DFT results

[DFT-r2SCAN] Ni3Ga7: volume change on forming from the elements = -11.9 %, heat of formation = -296 kJ/mol, energy above competing phases = 13 kJ/mol, Young's modulus = 182 GPa, bulk modulus = 119 GPa, shear modulus = 73 GPa
[r²SCAN+rVV10] Na₂USe₃ in C2/m: energy above hull = 0.0 meV/atom, cohesive energy = 4.26 eV/atom, states at Fermi level = 0.17 per eV per atom, unenhanced Sommerfeld coefficient = 2.46 mJ/(mol K²), density = 5.61 g/cm³, formation energy with spin-orbit coupling = -1.536 eV/atom
[DFT-r2SCAN] co-substituted Ag₃Sn (Pt on 2/18 Ag sites, Ga on 1/6 Sn sites) (remark: it fails the test of stability): volume change on forming from the elements = -5.30 %, heat of formation = -0.0639 eV/atom, energy above competing phases = 0.078 eV/atom
[PBEsol+DMFT] ScRu₂P₂ in I4/mmm: electronic heat capacity coefficient γ = 4.680 mJ/(mol K²)
[PBEsol+DMFT] Sr₂Cu₃O₅ in Cmmm: electronic heat capacity coefficient γ = 10.32 mJ/(mol K²)
[DFT-r2SCAN] Sc₂Se₂S in Immm: vibrational entropy (50 K) = 12.5 J/(mol K), vibrational entropy (100 K) = 48.5 J/(mol K), vibrational entropy (200 K) = 112.5 J/(mol K), vibrational entropy (298 K) = 157.5 J/(mol K), vibrational entropy (600 K) = 241.0 J/(mol K), vibrational entropy (1000 K) = 304.0 J/(mol K)
[PBEsol+DMFT] ScTiGe in P4/nmm: electronic heat capacity coefficient γ = 7.422 mJ/(mol K²)
[PBEsol+DMFT] Sc₃Pd₂Cu in P4/mmm: electronic heat capacity coefficient γ = 8.778 mJ/(mol K²)
[r²SCAN+rVV10] Al-Zr-O glass (cation ratio Al:Zr = 95:5) (remark: a learned potential made the glass): vibrational entropy at 300 K = 1.58 k_B per atom, zero-point energy = 90.2 meV/atom
[PBEsol+DMFT] LaRhSi in P4/nmm: electronic heat capacity coefficient γ = 1.464 mJ/(mol K²)
[r²SCAN+rVV10] As₂SO₆ in P2₁2₁2: vibrational entropy (50 K) = 26.1 J/(mol K), vibrational entropy (100 K) = 63.0 J/(mol K), vibrational entropy (200 K) = 129.6 J/(mol K), vibrational entropy (298 K) = 184.5 J/(mol K), vibrational entropy (600 K) = 308.7 J/(mol K), vibrational entropy (1000 K) = 414.0 J/(mol K)
[PBEsol+DMFT] Nb₃MoO₆ in R3: electronic heat capacity coefficient γ = 22.29 mJ/(mol K²)
[PBEsol+DMFT at 600 K with a fixed double counting, paramagnetic] cubic Laves phase LuCo₂: paramagnet's gap by DMFT = 0.0 eV, mass enhancement by DMFT = 1.60, electronic heat capacity coefficient γ by DMFT, per formula unit = 12.1 mJ/(mol K²), largest instantaneous local moment along one axis by DMFT = 1.50 μB, paramagnet's largest lasting local moment along one axis by DMFT = 0.37 μB; vs observed: band gap 0 eV (a metal, no gap), Sommerfeld coefficient 26.55 mJ/(mol K²) (zero field, at 0 K, low-temperature heat capacity)
[r²SCAN+U] alpha-sodium manganese dioxide (NaMnO2) in C2/m: isochoric heat capacity (50 K) = 7.6 J/(mol K), isochoric heat capacity (100 K) = 30.4 J/(mol K), isochoric heat capacity (200 K) = 63.2 J/(mol K), isochoric heat capacity (298 K) = 78.8 J/(mol K), isochoric heat capacity (600 K) = 93.6 J/(mol K), isochoric heat capacity (1000 K) = 97.6 J/(mol K)
[PBEsol+DMFT] ZrTiTa₂Si₂ in P4mm: electronic heat capacity coefficient γ = 8.058 mJ/(mol K²)
[DFT-r2SCAN] ilmenite-type calcium stannate (CaSnO3): vibrational entropy (50 K) = 4.5 J/(mol K), vibrational entropy (100 K) = 20.5 J/(mol K), vibrational entropy (200 K) = 59.5 J/(mol K), vibrational entropy (298 K) = 94.5 J/(mol K), vibrational entropy (600 K) = 170.5 J/(mol K), vibrational entropy (1000 K) = 231.5 J/(mol K); vs observed: CaSnO3 (Pnma): standard entropy 83.7 J/(mol K) (298 K)
[DFT-r2SCAN] Zr10Si7 in P-31m: energy above hull = 77 meV/atom, cohesive energy = 6.13 eV/atom, states at Fermi level = 0.43 per eV per atom, unenhanced Sommerfeld coefficient = 17.2 mJ/(mol K²), density = 5.72 g/cm³
[DFT-r2SCAN] Ca₂Ag₄ZnGa₃ in P4̄m2: energy above hull = 77 meV/atom, cohesive energy = 2.83 eV/atom, states at Fermi level = 0.49 per eV per atom, unenhanced Sommerfeld coefficient = 11.5 mJ/(mol K²), density = 6.39 g/cm³
[r²SCAN+DMFT at 600 K with a fixed double counting] Ti₈C₃N₄ in C2/m: magnetic ions' share of the states at the poorer edge of the gap by DMFT, taken as 0 if there is no gap or a wide band sets it = 0.00 %, electronic heat capacity coefficient by DMFT = 9 mJ/(mol K²)
[PBEsol+DMFT] Mo3N in R-3c: electronic heat capacity coefficient γ = 8.088 mJ/(mol K²)
[DFT-r2SCAN] Ni4RhGa in P-1: energy above hull = 95 meV/atom, cohesive energy = 4.63 eV/atom, states at Fermi level = 0.97 per eV per atom, unenhanced Sommerfeld coefficient = 13.80 mJ/(mol K²), density = 9.74 g/cm³
[DFT-r2SCAN] Zr₃Ti₂Al₃ in P6₃/mcm: energy above hull = 30 meV/atom, cohesive energy = 5.06 eV/atom, states at Fermi level = 0.97 per eV per atom, unenhanced Sommerfeld coefficient = 18.32 mJ/(mol K²), density = 4.86 g/cm³
[PBEsol+DMFT] SnHfNb₂S₈ in P2/m: electronic heat capacity coefficient γ = 20.42 mJ/(mol K²)
[r²SCAN+rVV10] a-SiBON (30.9 at.% Si, 6.8 at.% B, 43 at.% O and 19.3 at.% N) (remark: a learned potential made the glass): vibrational entropy at 300 K = 1.46 k_B per atom, zero-point energy = 111 meV/atom
[DFT-r2SCAN] ThCu₄Al₈ in I4/mmm: energy above hull = 14 meV/atom, cohesive energy = 4.17 eV/atom, states at Fermi level = 0.36 per eV per atom, unenhanced Sommerfeld coefficient = 10.9 mJ/(mol K²), density = 5.81 g/cm³, formation energy with spin-orbit coupling = -0.304 eV/atom
[r²SCAN+rVV10] ZrTaS4 in C2/m: energy above hull = 43 meV/atom, cohesive energy = 5.90 eV/atom, states at Fermi level = 0.36 per eV per atom, unenhanced Sommerfeld coefficient = 5.04 mJ/(mol K²), density = 5.28 g/cm³, formation energy with spin-orbit coupling = -1.457 eV/atom
[DFT-r2SCAN] Mn4FeCo3 in Immm: energy above hull = 58 meV/atom, cohesive energy = 4.14 eV/atom, states at Fermi level = 0.25 per eV per atom, unenhanced Sommerfeld coefficient = 4.64 mJ/(mol K²), density = 7.76 g/cm³
[DFT-r2SCAN] NpAm₆O₁₂ in R3̄: vibrational entropy (50 K) = 49 J/(mol K), vibrational entropy (100 K) = 148 J/(mol K), vibrational entropy (200 K) = 340 J/(mol K), vibrational entropy (298 K) = 492 J/(mol K), vibrational entropy (600 K) = 796 J/(mol K), vibrational entropy (1000 K) = 1032 J/(mol K)
[DFT-r2SCAN] Ta13Sn3 in Amm2: energy above hull = 93 meV/atom, cohesive energy = 7.07 eV/atom, states at Fermi level = 0.71 per eV per atom, unenhanced Sommerfeld coefficient = 26.9 mJ/(mol K²), density = 15.05 g/cm³, formation energy with spin-orbit coupling = -0.006 eV/atom
[r²SCAN, harmonic] CdSnGeSbP in P1, element: Cd: vibrational entropy at 298 K by r2SCAN = 201.5 J/(mol K), mean frequency of Cd's vibrations by r2SCAN = 83 cm⁻¹, mean force constant of Cd by r2SCAN = 65 N/m
[harmonic phonons in HSE06 (with PBEsol+U's Born charges)] Y₃VO₆ in R3̄: vibrational entropy at 298 K by HSE06 = 191 J/(mol K), harmonic heat capacity at 298 K by HSE06 = 198 J/(mol K), ratio of the lowest phonon gap's upper edge to its lower (1 if there is no gap) by HSE06 = 1.02, highest phonon at Γ without the LO shift by HSE06 = 644 cm⁻¹, most imaginary phonon (negative, or 0 if there is none) by HSE06 = 0 cm⁻¹, lowest optical phonon at Γ (negative if imaginary) by HSE06 = 112 cm⁻¹
[PBEsol+DMFT] TaFeB in P-62m, (10-10) surface, 5.1 Å film: electronic heat capacity coefficient γ = 15.804 mJ/(mol K²)